{"compound": "Cr3CoNa4O8", "space_group": "C2/m", "method": "r2SCAN+U", "net moment [μB/formula unit]": 3.00}
{"compound": "C-type AlP3O9", "space_group": "Cc", "method": "r2SCAN+rVV10", "net moment [μB/formula unit]": 0.00}
{"compound": "Al3TcO6", "space_group": "P2/c", "method": "r2SCAN meta-GGA", "net moment [μB/formula unit]": 0.00}
{"compound": "TiC2N4", "space_group": "Pbcn", "method": "r2SCAN+D4", "net moment [μB/formula unit]": 0.00}
{"compound": "HgSe", "space_group": "P42/m", "method": "r2SCAN+rVV10", "net moment [μB/formula unit]": 0.00}
{"compound": "MoCa2Cl6", "space_group": "Pmma", "method": "r2SCAN+U+rVV10", "net moment [μB/formula unit]": 0.00}
{"compound": "ScFeZn2O5", "space_group": "Pc", "method": "r2SCAN+U", "net moment [μB/formula unit]": 0.00}
{"compound": "orthorhombic IrSi", "method": "r2SCAN meta-GGA", "net moment [μB/formula unit]": 0.00}
{"compound": "α-TeO2", "space_group": "P41212", "method": "HSE06 hybrid DFT", "net moment [μB/formula unit]": 0.00}
{"compound": "MgLa2Si2", "space_group": "P4/mbm", "method": "r2SCAN meta-GGA", "net moment [μB/formula unit]": 0.00}
{"compound": "scheelite-type WBaO4", "space_group": "I41/a", "method": "r2SCANh", "net moment [μB/formula unit]": 0.00}
{"compound": "Nb7Ni3O20", "space_group": "Cmmm", "method": "r2SCAN meta-GGA", "remark": "the magnetic order is undecided", "net moment [μB/formula unit]": 5.00}
{"compound": "CdBi2S4", "space_group": "C2/m", "method": "r2SCAN+D4", "net moment [μB/formula unit]": 0.00}
{"compound": "AgFeMnGe", "space_group": "F-43m", "method": "DFT-LDA", "remark": "another spin order may be lower", "net moment [μB/formula unit]": 4.71}
{"compound": "NbNa3O4", "space_group": "P2/c", "method": "DFT (PBE)", "net moment [μB/formula unit]": 0.00}
{"compound": "RuNbK2O6", "space_group": "P4/mmm", "method": "DFT-LDA", "net moment [μB/formula unit]": 0.00}
{"compound": "BeZnSi4O10", "space_group": "P2", "method": "r2SCAN meta-GGA", "net moment [μB/formula unit]": 0.00}
{"compound": "FeMn2AgSe4", "space_group": "Pmn21", "method": "r2SCAN meta-GGA", "net moment [μB/formula unit]": 5.00}
{"compound": "Tc4ZrSc", "space_group": "F-43m", "method": "r2SCAN meta-GGA", "net moment [μB/formula unit]": 0.00}
{"compound": "AlLuSrO4", "space_group": "I4mm", "method": "r2SCAN meta-GGA", "net moment [μB/formula unit]": 0.00}
{"compound": "AlUSi", "space_group": "P6/mmm", "method": "DFT (PBE)", "net moment [μB/formula unit]": 0.00}
{"compound": "RhCaF6", "space_group": "R-3", "method": "DFT (PBEsol)", "net moment [μB/formula unit]": 1.00}
{"compound": "CaFe2O4-type Y2SrO4", "method": "r2SCAN meta-GGA", "net moment [μB/formula unit]": 0.00}
{"compound": "Sn2Ba", "space_group": "P-3m1", "method": "r2SCAN+rVV10", "net moment [μB/formula unit]": 0.00}
{"compound": "TaInF6", "space_group": "Fm-3m", "method": "r2SCAN meta-GGA", "net moment [μB/formula unit]": 0.00}
{"compound": "Sc5CCl8", "space_group": "C2/m", "method": "r2SCAN meta-GGA", "net moment [μB/formula unit]": 0.00}
{"compound": "Nb2MnS6", "space_group": "C2/m", "method": "r2SCAN+rVV10", "net moment [μB/formula unit]": 0.00}
{"compound": "Al2BaSi2O8", "space_group": "P21/c", "method": "r2SCAN meta-GGA", "net moment [μB/formula unit]": 0.00}
{"compound": "In3GdO6", "space_group": "P-3m1", "method": "r2SCAN meta-GGA", "net moment [μB/formula unit]": 0.00}
{"compound": "CdCuAgSiTe4", "space_group": "I-4", "method": "r2SCAN+rVV10", "net moment [μB/formula unit]": 0.00}
{"compound": "Gd3Al5O12", "space_group": "Ia-3d", "method": "HSE12s", "remark": "other calculations of this phase find no net moment", "net moment [μB/formula unit]": 21.0}
{"compound": "NiFe2", "space_group": "Immm", "method": "AM05", "net moment [μB/formula unit]": 5.81}